Compound & Space group & Functional & Formation enthalpy [eV/atom] \\
\hline
CdInPS & No. 160 & DFT-r2SCAN & -0.57 \\
Hf₃RuZn₂ & No. 123 & DFT (LDA) & -0.41 \\